Calculated properties

monoclinic TlIn3S5 [C2/m] by r2SCAN => density 5.38 g/cm³, energy above competing phases -7 meV/atom, cohesive energy 3.42 eV/atom